According to r²SCAN, CdCa17Sr9O27 (No. 160) has a net moment of 0.00 μB/formula unit.